DFT results

monoclinic CsTlNiBr$_{4}$ (P2$_{1}$/m) by r²SCAN+U+rVV10 → electron m* (∥ b) 31 mₑ
monoclinic TlRhF$_{6}$ (C2/m) by r²SCAN+rVV10 → conduction-band effective mass at 3° from [10$\bar{1}$] 0.52 mₑ, electron m* (∥ b) 1.4 mₑ, conduction-band effective mass at 4° from [101] 7.4 mₑ
CeP2Se6 (P42/m) by r²SCAN+rVV10 → electron effective mass along c 14 mₑ
CaAgScTe3 (P21/m) by r²SCAN+rVV10 → electron effective mass along a direction 5° from [100] 0.30 mₑ, electron m* (∥ b) 0.38 mₑ, electron effective mass along a direction 5° from the reciprocal axis c* 2.1 mₑ
Ba8RhP3Cl4 (R-3m) by r²SCAN+rVV10 → m$_{n}$* parallel to the (001) plane 1.1 mₑ, electron effective mass along c 0.78 mₑ
Rb3VCl6 (C2/c) by r²SCAN+U+rVV10 → electron effective mass along c 9.2 mₑ, electron m* (∥ b) 41 mₑ
tetragonal Sr$_{2}$NiH$_{5}$ (I4mm) by r2SCAN → m$_{n}$* parallel to the (001) plane 1.2 mₑ, electron effective mass along c 0.66 mₑ
triclinic C$_{6}$H$_{22}$Cl$_{4}$N$_{2}$Sn (P$\bar{1}$) by r²SCAN+rVV10 → conduction-band effective mass at 6° from [01$\bar{1}$] 0.79 mₑ, conduction-band effective mass at 15° from [011] 1.1 mₑ, electron effective mass along a direction 4° from [100] 1.4 mₑ
Ba3PuSe7 (Imm2) by r²SCAN+rVV10 → electron effective mass along the a axis 7.2 mₑ, electron m* (∥ b) 23 mₑ, electron effective mass along c 35 mₑ
rhombohedral KBiS$_{2}$ (potassium bismuth sulfide) (R$\bar{3}$m) by r²SCAN+rVV10 → m$_{n}$* parallel to the (001) plane 0.20 mₑ, electron effective mass along c 2.8 mₑ
RbSmS2 (R-3m) by r²SCAN+rVV10 → m$_{n}$* parallel to the (001) plane 0.50 mₑ, electron effective mass along c 0.70 mₑ
monoclinic AgZr$_{2}$TeO$_{8}$ (C2/m) by r2SCAN → electron effective mass along a direction 19° from the reciprocal axis c* 1.9 mₑ, electron m* (∥ b) 2.6 mₑ, electron effective mass along a direction 19° from [100] 7.8 mₑ
tetragonal RbTlBr$_{2}$ (P4/mmm) by r²SCAN+rVV10 → m$_{n}$* parallel to the (001) plane 0.31 mₑ, electron effective mass along c 0.23 mₑ
rhombohedral LiC$_{3}$O$_{3}$N$_{3}$H$_{3}$Cl (R3m) by r²SCAN+rVV10 → m$_{n}$* parallel to the (001) plane 3.3 mₑ, electron effective mass along c 5.6 mₑ
anti-Ruddlesden-Popper Ca$_{4}$P$_{2}$O by r2SCAN → m$_{n}$* parallel to the (001) plane 0.26 mₑ, electron effective mass along c 1.1 mₑ
trigonal Sc$_{3}$OCl$_{7}$ (P3m1) by r²SCAN+rVV10 → m$_{n}$* parallel to the (001) plane 1.7 mₑ
triclinic C$_{11}$H$_{17}$N$_{5}$O (P$\bar{1}$) by r²SCAN+rVV10 → conduction-band effective mass at 14° from [10$\bar{1}$] 39 mₑ
rhombohedral SnS$_{2}$ (tin(IV) sulfide) (R$\bar{3}$m) by r²SCAN+rVV10 → m$_{n}$* parallel to the (001) plane 0.37 mₑ, electron effective mass along c 2.1 mₑ
Na3MgIr2O6 (C2/m) by r2SCAN → electron m* (∥ b) 23 mₑ, electron effective mass along [10$\bar{1}$] 38 mₑ
orthorhombic K$_{3}$OsH$_{7}$ (Fmm2) by r2SCAN → electron m* (∥ b) 0.51 mₑ, electron effective mass along c 0.96 mₑ, electron effective mass along the a axis 1.1 mₑ
tetragonal ordered Hg$_{0.5}$Zn$_{0.5}$Te (P$\bar{4}$m2) by r²SCAN+rVV10 → m$_{n}$* parallel to the (001) plane 0.051 mₑ, electron effective mass along c 0.071 mₑ
RaNiOsO6 (P312) by r²SCAN+U → m$_{n}$* parallel to the (001) plane 1.1 mₑ, electron effective mass along c 1.5 mₑ
chalcopyrite magnesium silicon phosphide (I$\bar{4}$2d) by r2SCAN → m$_{n}$* parallel to the (001) plane 0.35 mₑ, electron effective mass along c 0.39 mₑ